| formula | symmetry | method | bulk modulus B [GPa] |
|---|---|---|---|
| monoclinic Sn₄K₄As₂SbP | Cm, No. 8 | PET-OMat-S (machine-learned potential) | 24 |
| Zr4V3CrGe4 | C2/m | DFT-PBEsol | 163 |